With r²SCAN, we obtain for NaNb$_4$(PO$_4$)$_6$ (No. 148) an absolute difference between majority- and minority-spin VBM energies of 3.58 eV and an opposite-spin conduction band edge above the CBM of 0.43 eV.

Calculations on K$_2$SrUSe$_4$ (No. 10) with r²SCAN+rVV10 yield an absolute difference between majority- and minority-spin VBM energies of 1.08 eV and an opposite-spin conduction band edge above the CBM of 0.96 eV.

Calculations on La$_6$RhO$_{12}$ (No. 148) with r²SCAN yield an absolute difference between majority- and minority-spin VBM energies of 0.03 eV and an opposite-spin conduction band edge above the CBM of 2.25 eV.

With r²SCAN+U, we obtain for Rb$_4$AgPu$_3$O$_{12}$ (No. 87) an absolute difference between majority- and minority-spin VBM energies of 0.09 eV and an opposite-spin conduction band edge above the CBM of 0.23 eV.

Calculations on Co$_5$MnSe$_8$ (No. 216) with r²SCAN yield an absolute difference between majority- and minority-spin VBM energies of 0.20 eV and an opposite-spin conduction band edge above the CBM of 0.30 eV.

With r²SCAN+U, we obtain for SrLaNiTaO6 (Cm, monoclinic) an absolute difference between majority- and minority-spin VBM energies of 0.03 eV and an opposite-spin conduction band edge above the CBM of 0.02 eV.

With r²SCAN+U+rVV10, we obtain for TlMnTiCl$_6$ (No. 9) an absolute difference between majority- and minority-spin VBM energies of 0.96 eV and an opposite-spin conduction band edge above the CBM of 0.63 eV.

With r²SCAN+U, we obtain for PuKRb2Cl6 (P21/c, no. 14) an absolute difference between majority- and minority-spin VBM energies of 1.98 eV and an opposite-spin conduction band edge above the CBM of 1.67 eV.

With r²SCAN+U, we obtain for Sr$_2$La$_2$Cr$_3$MoO$_{12}$ (No. 12) an absolute difference between majority- and minority-spin VBM energies of 0.46 eV and an opposite-spin conduction band edge above the CBM of 0.70 eV.

Calculations on TlSrNpBr6 (P-31c) with r²SCAN+U yield an absolute difference between majority- and minority-spin VBM energies of 0.84 eV and an opposite-spin conduction band edge above the CBM of 0.83 eV.

With r²SCAN+rVV10, we obtain for Tl$_4$Y$_3$NpSe$_8$ (No. 166) an absolute difference between majority- and minority-spin VBM energies of 0.26 eV and an opposite-spin conduction band edge above the CBM of 0.07 eV.

With r²SCAN+rVV10, we obtain for C$_{20}$H$_{32}$Cl$_2$CuN$_4$O$_{12}$ (No. 2) an absolute difference between majority- and minority-spin VBM energies of 0.12 eV and an opposite-spin conduction band edge above the CBM of 0.36 eV.

Calculations on Fr$_2$LiCmBr$_6$ (No. 225) with r²SCAN+rVV10 yield an absolute difference between majority- and minority-spin VBM energies of 0.14 eV and an opposite-spin conduction band edge above the CBM of 0.96 eV.

With r²SCAN+U, we obtain for Li$_3$Mn$_5$Cr$_3$O$_{16}$ (No. 8) an absolute difference between majority- and minority-spin VBM energies of 0.24 eV and an opposite-spin conduction band edge above the CBM of 0.48 eV.

With r²SCAN+U, we obtain for TlMnF$_4$ (No. 15) an absolute difference between majority- and minority-spin VBM energies of 0.77 eV and an opposite-spin conduction band edge above the CBM of 1.89 eV.

Calculations on C19H14ClCuN3O (P-1) with r²SCAN+rVV10 yield an absolute difference between majority- and minority-spin VBM energies of 0.05 eV and an opposite-spin conduction band edge above the CBM of 0.22 eV.

With r²SCAN+U+rVV10, we obtain for manganese(IV) oxide (MnO$_2$) (No. 166) an absolute difference between majority- and minority-spin VBM energies of 0.19 eV and an opposite-spin conduction band edge above the CBM of 0.63 eV.

With r²SCAN+U, we obtain for LiAgMnCl$_6$ (No. 163) an absolute difference between majority- and minority-spin VBM energies of 0.14 eV and an opposite-spin conduction band edge above the CBM of 2.30 eV.

Calculations on Cs$_2$MnPdBr$_6$ (No. 225) with r²SCAN+U+rVV10 yield an absolute difference between majority- and minority-spin VBM energies of 0.33 eV and an opposite-spin conduction band edge above the CBM of 3.23 eV.

Calculations on NaNpSe$_2$ (No. 166) with r²SCAN+rVV10 yield an absolute difference between majority- and minority-spin VBM energies of 1.85 eV and an opposite-spin conduction band edge above the CBM of 0.58 eV.

Calculations on NiMgCaF6 (P-31c, no. 163) with r²SCAN+U yield an absolute difference between majority- and minority-spin VBM energies of 0.15 eV and an opposite-spin conduction band edge above the CBM of 0.81 eV.

With r²SCAN+U, we obtain for MgMn$_3$(P$_2$O$_7$)$_2$ (No. 14) an absolute difference between majority- and minority-spin VBM energies of 0.29 eV and an opposite-spin conduction band edge above the CBM of 0.18 eV.

Calculations on LiCr$_2$(PO$_4$)$_3$ (No. 9) with r²SCAN+U yield an absolute difference between majority- and minority-spin VBM energies of 0.40 eV and an opposite-spin conduction band edge above the CBM of 2.20 eV.

Calculations on RbPuSn$_2$F$_8$ (No. 10) with r²SCAN+rVV10 yield an absolute difference between majority- and minority-spin VBM energies of 1.79 eV and an opposite-spin conduction band edge above the CBM of 0.57 eV.

Calculations on Li$_7$AmO$_6$ (No. 146) with r²SCAN yield an absolute difference between majority- and minority-spin VBM energies of 0.90 eV and an opposite-spin conduction band edge above the CBM of 1.89 eV.

With r²SCAN+U, we obtain for K$_2$CoCl$_2$F$_2$ (No. 12) an absolute difference between majority- and minority-spin VBM energies of 0.34 eV and an opposite-spin conduction band edge above the CBM of 1.36 eV.

With r²SCAN+rVV10, we obtain for C$_{10}$H$_{24}$CuN$_4$O$_{14}$ (No. 2) an absolute difference between majority- and minority-spin VBM energies of 0.45 eV and an opposite-spin conduction band edge above the CBM of 1.11 eV.

Calculations on Cs$_3$La$_2$PuTe$_6$ (No. 12) with r²SCAN+rVV10 yield an absolute difference between majority- and minority-spin VBM energies of 0.44 eV and an opposite-spin conduction band edge above the CBM of 0.67 eV.

With r²SCAN, we obtain for NaEuAlH$_6$ (No. 216) an absolute difference between majority- and minority-spin VBM energies of 2.41 eV and an opposite-spin conduction band edge above the CBM of 0.47 eV.

Calculations on Li4RhHfO6 (C2) with r²SCAN yield an absolute difference between majority- and minority-spin VBM energies of 0.21 eV and an opposite-spin conduction band edge above the CBM of 2.11 eV.

With r²SCAN+U, we obtain for LiCo$_8$O$_{16}$ (No. 1) an absolute difference between majority- and minority-spin VBM energies of 0.08 eV and an opposite-spin conduction band edge above the CBM of 0.09 eV.

With r²SCAN+U, we obtain for PbUF6 (Fm-3m) an absolute difference between majority- and minority-spin VBM energies of 2.33 eV and an opposite-spin conduction band edge above the CBM of 0.70 eV.